First-principles data

1. KEuMnO3 [Cmcm, orthorhombic]: r2SCAN+U potassium electric field gradient (Vzz) -0.65 ×10²¹ V/m², EFG asymmetry (K) 0.98, absolute value of the nuclear quadrupole coupling constant of potassium 0.949 MHz, highest pure quadrupole resonance frequency of potassium 0.545 MHz, manganese electric field gradient (Vzz) -6.84 ×10²¹ V/m², EFG asymmetry (Mn) 0.68
2. Pa2TeO8 [C2/m, monoclinic]: r2SCAN meta-GGA protactinium electric field gradient (Vzz) -39.5 ×10²¹ V/m², EFG asymmetry (Pa) 0.65, tellurium electric field gradient (Vzz) -7.91 ×10²¹ V/m², EFG asymmetry (Te) 0.21
3. In(O2)F4 [C2/m, monoclinic]: r2SCAN+rVV10 indium electric field gradient (Vzz) 2.40 ×10²¹ V/m², EFG asymmetry (In) 0.36, absolute value of the nuclear quadrupole coupling constant of indium 44.7 MHz, highest pure quadrupole resonance frequency of indium 7.38 MHz, oxygen electric field gradient (Vzz) -15.4 ×10²¹ V/m², EFG asymmetry (O) 0.11
4. Zr4AuInC2 [P-6m2]: r2SCAN meta-GGA indium electric field gradient (Vzz) -28.0 ×10²¹ V/m², EFG asymmetry (In) 0.00, absolute value of the nuclear quadrupole coupling constant of indium 522 MHz, highest pure quadrupole resonance frequency of indium 87.0 MHz, EFG asymmetry (C) 0.00
5. K3TaO4 [Fmm2, orthorhombic]: r2SCAN meta-GGA tantalum electric field gradient (Vzz) -22.3 ×10²¹ V/m², EFG asymmetry (Ta) 0.10, absolute value of the nuclear quadrupole coupling constant of tantalum 1706 MHz, highest pure quadrupole resonance frequency of tantalum 365 MHz
6. TaO2Cl [Cmcm, orthorhombic]: r2SCAN+rVV10 tantalum electric field gradient (Vzz) -49.4 ×10²¹ V/m², EFG asymmetry (Ta) 0.69, absolute value of the nuclear quadrupole coupling constant of tantalum 3786 MHz, highest pure quadrupole resonance frequency of tantalum 770 MHz, chlorine electric field gradient (Vzz) -12.1 ×10²¹ V/m², EFG asymmetry (Cl) 0.60
7. KTlGe2O6 [C2/c, monoclinic]: r2SCAN meta-GGA potassium electric field gradient (Vzz) 1.97 ×10²¹ V/m², EFG asymmetry (K) 0.11, absolute value of the nuclear quadrupole coupling constant of potassium 2.87 MHz, highest pure quadrupole resonance frequency of potassium 1.44 MHz, thallium electric field gradient (Vzz) -8.06 ×10²¹ V/m², EFG asymmetry (Tl) 0.96
8. FeWO4 [Pbcn, orthorhombic]: r2SCAN+U iron electric field gradient (Vzz) 16.3 ×10²¹ V/m², EFG asymmetry (Fe) 0.49, tungsten electric field gradient (Vzz) -46.9 ×10²¹ V/m², EFG asymmetry (W) 0.26
9. Nd3Co4Sn13 [Pm-3n, cubic]: r2SCAN meta-GGA cobalt electric field gradient (Vzz) 1.59 ×10²¹ V/m², EFG asymmetry (Co) 0.00, absolute value of the nuclear quadrupole coupling constant of cobalt 16.1 MHz, highest pure quadrupole resonance frequency of cobalt 3.46 MHz
10. α-FeSO4: r2SCAN+U iron electric field gradient (Vzz) 17.6 ×10²¹ V/m², EFG asymmetry (Fe) 0.54, sulfur electric field gradient (Vzz) -2.93 ×10²¹ V/m², EFG asymmetry (S) 0.23, absolute value of the nuclear quadrupole coupling constant of sulfur 4.91 MHz, highest pure quadrupole resonance frequency of sulfur 2.48 MHz
11. TaNbGaC [P-3m1, trigonal]: r2SCAN meta-GGA tantalum electric field gradient (Vzz) 8.11 ×10²¹ V/m², EFG asymmetry (Ta) 0.00, absolute value of the nuclear quadrupole coupling constant of tantalum 622 MHz, highest pure quadrupole resonance frequency of tantalum 133 MHz, niobium electric field gradient (Vzz) 3.65 ×10²¹ V/m², EFG asymmetry (Nb) 0.00
12. ScSbSe [P4/nmm]: r2SCAN meta-GGA scandium electric field gradient (Vzz) -1.32 ×10²¹ V/m², EFG asymmetry (Sc) 0.00, absolute value of the nuclear quadrupole coupling constant of scandium 7.01 MHz, highest pure quadrupole resonance frequency of scandium 1.50 MHz, antimony electric field gradient (Vzz) -28.7 ×10²¹ V/m², EFG asymmetry (Sb) 0.00
13. Cr4RhIr3 [Pmma, orthorhombic]: r2SCAN meta-GGA rhodium electric field gradient (Vzz) 5.36 ×10²¹ V/m², EFG asymmetry (Rh) 0.63
14. NiSi64 [R-3m, rhombohedral]: r2SCAN meta-GGA nickel electric field gradient (Vzz) 3.20 ×10²¹ V/m², EFG asymmetry (Ni) 0.00, absolute value of the nuclear quadrupole coupling constant of nickel 12.5 MHz, highest pure quadrupole resonance frequency of nickel 6.27 MHz
15. KThCu2P2 [P-3m1]: r2SCAN meta-GGA phosphorus electric field gradient (Vzz) -1.82 ×10²¹ V/m², EFG asymmetry (P) 0.00
16. CsMgGaF6 [Imma]: r2SCAN meta-GGA cesium electric field gradient (Vzz) 0.78 ×10²¹ V/m², EFG asymmetry (Cs) 0.89, absolute value of the nuclear quadrupole coupling constant of cesium 0.065 MHz, highest pure quadrupole resonance frequency of cesium 0.013 MHz, magnesium electric field gradient (Vzz) -1.39 ×10²¹ V/m², EFG asymmetry (Mg) 0.03
17. Rh4GaSb [Cmcm, orthorhombic]: r2SCAN meta-GGA gallium electric field gradient (Vzz) -1.87 ×10²¹ V/m², EFG asymmetry (Ga) 0.88, absolute value of the nuclear quadrupole coupling constant of gallium 7.72 MHz, highest pure quadrupole resonance frequency of gallium 4.33 MHz, antimony electric field gradient (Vzz) 19.5 ×10²¹ V/m², EFG asymmetry (Sb) 0.27
18. LuBi2O4Cl [P4/mmm]: r2SCAN meta-GGA lutetium electric field gradient (Vzz) -3.36 ×10²¹ V/m², EFG asymmetry (Lu) 0.00, absolute value of the nuclear quadrupole coupling constant of lutetium 284 MHz, highest pure quadrupole resonance frequency of lutetium 60.8 MHz, bismuth electric field gradient (Vzz) -27.3 ×10²¹ V/m², EFG asymmetry (Bi) 0.00
19. SrYAgBr6 [P-31c]: r2SCAN+rVV10 yttrium electric field gradient (Vzz) -0.48 ×10²¹ V/m², EFG asymmetry (Y) 0.00, bromine electric field gradient (Vzz) -11.1 ×10²¹ V/m², EFG asymmetry (Br) 0.52, absolute value of the nuclear quadrupole coupling constant of bromine 82.6 MHz, highest pure quadrupole resonance frequency of bromine 43.1 MHz
20. CaBi15Ti12O48 [P1, triclinic]: r2SCAN meta-GGA calcium electric field gradient (Vzz) 1.98 ×10²¹ V/m², EFG asymmetry (Ca) 0.75, absolute value of the nuclear quadrupole coupling constant of calcium 1.95 MHz, highest pure quadrupole resonance frequency of calcium 0.394 MHz
21. VRuB2 [Pmc2_1, orthorhombic]: r2SCAN meta-GGA vanadium electric field gradient (Vzz) 1.65 ×10²¹ V/m², EFG asymmetry (V) 0.66, absolute value of the nuclear quadrupole coupling constant of vanadium 2.07 MHz, highest pure quadrupole resonance frequency of vanadium 0.423 MHz, ruthenium electric field gradient (Vzz) 6.50 ×10²¹ V/m², EFG asymmetry (Ru) 0.90
22. VCoAl5 [P4/mmm, tetragonal]: r2SCAN meta-GGA vanadium electric field gradient (Vzz) 1.06 ×10²¹ V/m², EFG asymmetry (V) 0.00, absolute value of the nuclear quadrupole coupling constant of vanadium 1.33 MHz, highest pure quadrupole resonance frequency of vanadium 0.286 MHz, cobalt electric field gradient (Vzz) 2.70 ×10²¹ V/m², EFG asymmetry (Co) 0.00
23. MnFe(PO4)2 [P21/m]: r2SCAN+U manganese electric field gradient (Vzz) 2.21 ×10²¹ V/m², EFG asymmetry (Mn) 0.65, absolute value of the nuclear quadrupole coupling constant of manganese 17.6 MHz, highest pure quadrupole resonance frequency of manganese 4.94 MHz, iron electric field gradient (Vzz) 7.29 ×10²¹ V/m², EFG asymmetry (Fe) 0.79
24. C20H25NO5 [P1, triclinic]: r2SCAN+rVV10 nitrogen electric field gradient (Vzz) -11.5 ×10²¹ V/m², EFG asymmetry (N) 0.04, absolute value of the nuclear quadrupole coupling constant of nitrogen 5.68 MHz, highest pure quadrupole resonance frequency of nitrogen 4.31 MHz
25. VMoRh3 [C2/c, monoclinic]: r2SCAN meta-GGA vanadium electric field gradient (Vzz) -0.87 ×10²¹ V/m², EFG asymmetry (V) 0.18, absolute value of the nuclear quadrupole coupling constant of vanadium 1.10 MHz, highest pure quadrupole resonance frequency of vanadium 0.234 MHz, molybdenum electric field gradient (Vzz) -1.21 ×10²¹ V/m², EFG asymmetry (Mo) 0.20
26. Yb2Co(SO4)2(TeO3)2 [P-1, triclinic]: r2SCAN+U sulfur electric field gradient (Vzz) 0.71 ×10²¹ V/m², EFG asymmetry (S) 0.80, absolute value of the nuclear quadrupole coupling constant of sulfur 1.20 MHz, highest pure quadrupole resonance frequency of sulfur 0.659 MHz
27. SrCaZnSbAs [Cmc2_1, orthorhombic]: r2SCAN+rVV10 antimony electric field gradient (Vzz) -14.9 ×10²¹ V/m², EFG asymmetry (Sb) 0.27, absolute value of the nuclear quadrupole coupling constant of antimony 196 MHz, highest pure quadrupole resonance frequency of antimony 57.8 MHz, arsenic electric field gradient (Vzz) 11.5 ×10²¹ V/m², EFG asymmetry (As) 0.59
28. La2PdPtCu [P21/m]: r2SCAN meta-GGA palladium electric field gradient (Vzz) 13.0 ×10²¹ V/m², EFG asymmetry (Pd) 0.88, absolute value of the nuclear quadrupole coupling constant of palladium 208 MHz, highest pure quadrupole resonance frequency of palladium 56.1 MHz, copper electric field gradient (Vzz) 1.47 ×10²¹ V/m², EFG asymmetry (Cu) 0.37
29. Sr3CaMnO6 [R-3c, rhombohedral]: r2SCAN+U strontium electric field gradient (Vzz) -7.45 ×10²¹ V/m², EFG asymmetry (Sr) 0.52, absolute value of the nuclear quadrupole coupling constant of strontium 55.0 MHz, highest pure quadrupole resonance frequency of strontium 8.96 MHz, calcium electric field gradient (Vzz) -7.14 ×10²¹ V/m², EFG asymmetry (Ca) 0.00
30. MgIn2 [Immm]: r2SCAN meta-GGA magnesium electric field gradient (Vzz) -0.28 ×10²¹ V/m², EFG asymmetry (Mg) 0.26, absolute value of the nuclear quadrupole coupling constant of magnesium 1.33 MHz, highest pure quadrupole resonance frequency of magnesium 0.395 MHz, indium electric field gradient (Vzz) 2.82 ×10²¹ V/m², EFG asymmetry (In) 0.99
31. C15H10F2O [P-1]: r2SCAN+rVV10 oxygen electric field gradient (Vzz) -17.2 ×10²¹ V/m², EFG asymmetry (O) 0.14, absolute value of the nuclear quadrupole coupling constant of oxygen 10.6 MHz, highest pure quadrupole resonance frequency of oxygen 3.18 MHz
32. Sr2Rh4SnSb3 [P-4m2, tetragonal]: r2SCAN meta-GGA strontium electric field gradient (Vzz) 1.49 ×10²¹ V/m², EFG asymmetry (Sr) 0.59, absolute value of the nuclear quadrupole coupling constant of strontium 11.0 MHz, highest pure quadrupole resonance frequency of strontium 1.78 MHz, tin electric field gradient (Vzz) -14.2 ×10²¹ V/m², EFG asymmetry (Sn) 0.00